DFT results

We ran r²SCAN on MgAl2Ge2 (space group P-3m1) and found that its cell volume V is 98.00 Å³ and its number of atoms in the cell is 5.
We ran r²SCAN on orthorhombic Si$_{2}$O$_{3}$Te (space group Ima2, no. 46) and found that its volume of the conventional unit cell is 503.5 Å³ and its number of atoms in the cell is 24.
We ran GGA-PBEsol on hexagonal AuCuSn$_{2}$ (space group P$\bar{6}$m2, no. 187) and found that its conventional cell volume is 162.8 Å³ and its number of formula units Z is 2.
We ran optB88-vdW on trigonal TaWS$_{3}$Te (space group P3m1, no. 156) and found that its unit cell volume (Z = 1) is 126.1 Å³.
When trigonal CaMgAu$_{2}$In$_{2}$ (space group P$\bar{3}$m1, no. 164) is calculated with HSE, the unit-cell volume (6 atoms) is 136.0 Å³.
When NaCl-type NaH is calculated with MACE-MPA-0 (a learned potential that was trained on PBE), at its own relaxed structure and not DFT's, the conventional cell volume (Z = 4) is 115.0 Å³.
When cubic Na$_{2}$WTlF$_{6}$ (space group Fm$\bar{3}$m, no. 225) is calculated with PET-MAD-S 1.6 (machine-learned potential), the unit-cell volume is 784.5 Å³ and the number of atoms in the cell is 40.
We ran MACE-MPA-0 (machine-learned potential) on M'-type LuTaO$_{4}$ (remark: doubtful: it relaxed to a cell whose proportions differ from the given one's by over 8%) and found that its volume of the unit cell is 151.5 Å³ and its number of atoms in the cell is 12.
We ran GGA-PBEsol on tetragonal ordered Si$_{0.5}$Ge$_{0.5}$S$_{2}$ (space group I$\bar{4}$, no. 82) and found that its volume of the unit cell is 270.2 Å³ and its number of atoms in the cell is 12.
When Ru3Ni2Si5 (space group R-3m) is calculated with PET-OMat-S (machine-learned potential), the conventional cell volume (hexagonal axes) is 368.9 Å³ and the number of atoms in the cell is 30.
When rhombohedral Cd$_{2}$Mn$_{3}$O$_{8}$ (space group R$\bar{3}$m, no. 166) is calculated with r²SCAN, the volume of the unit cell (hexagonal axes, Z = 3) is 442.3 Å³.
When tetragonal EuIrGe (space group I4$_{1}$md, no. 109) is calculated with r²SCAN, the unit cell volume (Z = 4) is 262.8 Å³ and the volume per atom is 21.90 Å³.
We ran r²SCAN+SOC on tetragonal InZrTe (space group P4/nmm, no. 129) and found that its cell volume V (Z = 2) is 181.1 Å³.
When Hf4MgGaN2 (space group P-6m2) is calculated with PET-OMat-S (machine-learned potential), the cell volume (Z = 1) is 131.7 Å³.
We ran r²SCAN on monoclinic TaNbO$_{5}$ (space group Pm, no. 6) and found that its unit-cell volume (Z = 1) is 96.60 Å³ and its volume per atom is 13.80 Å³.
We ran r²SCAN+U on Zn2Fe7O12 (space group I41/amd) and found that its unit cell volume (Z = 4) is 910.6 Å³ and its volume per atom is 10.84 Å³.
We ran PET-OMat-S (machine-learned potential) on cubic Pd$_{2}$SiO$_{4}$ (space group Fd$\bar{3}$m, no. 227) and found that its cell volume V is 644.4 Å³ and its number of atoms in the cell is 56.
We ran HSE on Eu2H3I (space group P-3m1) and found that its cell volume is 114.4 Å³ and its number of formula units Z is 1.
We ran PET-OMat-S (machine-learned potential) on orthorhombic TaTiP (space group Pnma, no. 62) and found that its volume of the conventional unit cell (12 atoms) is 179.4 Å³.
When tetragonal V$_{2}$Pt$_{3}$ (space group I4/mmm, no. 139) is calculated with MACE-MPA-0 (machine-learned potential), the cell volume (Z = 2) is 145.7 Å³ and the volume per atom is 14.57 Å³.
When cubic Y$_{3}$VO$_{6}$ (space group Ia$\bar{3}$, no. 206) is calculated with r²SCAN+U, the cell volume (80 atoms) is 1099 Å³.
When CsRbOsO2F4 (space group Cm) is calculated with DFT-LDA, the conventional cell volume (Z = 2) is 287.1 Å³.
We ran CHGNet 0.3.0 (machine-learned potential) on tetragonal LiMg$_{6}$GaO$_{8}$ (space group P4/mmm, no. 123) and found that its cell volume V (Z = 1) is 153.0 Å³ and its volume per atom is 9.560 Å³.
When Ca2TiNbO6 (space group P4/mmm) is calculated with GGA-PBE, the unit cell volume is 124.1 Å³ and the number of atoms in the cell is 10.
When antifluorite Li$_{2}$Se (space group Fm$\bar{3}$m, no. 225) is calculated with WC, the unit cell volume (Z = 4) is 215.8 Å³.
We ran PET-OMat-S (machine-learned potential) on orthorhombic ordered Zr$_{0.5}$Ti$_{0.5}$Si$_{0.5}$Ge$_{0.5}$ (space group Pmm2, no. 25) and found that its unit cell volume is 138.5 Å³ and its number of atoms in the cell is 8.
We ran r²SCAN on rhombohedral NiRh$_{2}$Sn$_{4}$ (space group R$\bar{3}$m, no. 166) and found that its unit-cell volume (hexagonal axes) is 409.7 Å³, its number of formula units Z is 3 and its volume per atom is 19.51 Å³.
We ran SevenNet-0 (machine-learned potential) on tetragonal HfVN$_{2}$ (space group P4/mmm, no. 123) and found that its unit cell volume (4 atoms) is 42.08 Å³.
When orthorhombic Lu$_{2}$Pt$_{2}$Al (space group Immm, no. 71) is calculated with HISS, the unit cell volume (10 atoms) is 198.8 Å³.
We ran MACE-MPA-0 (machine-learned potential) on tetragonal Au$_{3}$VO$_{4}$ (space group I$\bar{4}$2m, no. 121) and found that its volume of the unit cell (16 atoms) is 258.1 Å³.
When monoclinic Ba$_{5}$N$_{2}$S$_{2}$ (space group C2/m, no. 12) is calculated with r²SCAN+SOC, the cell volume V is 540.1 Å³ and the number of atoms in the cell is 18.
We ran revTPSS on tetragonal Cs$_{2}$Hg$_{6}$S$_{7}$ (space group P4$_{2}$nm, no. 102) and found that its unit cell volume (Z = 2) is 843.0 Å³ and its volume per atom is 28.10 Å³.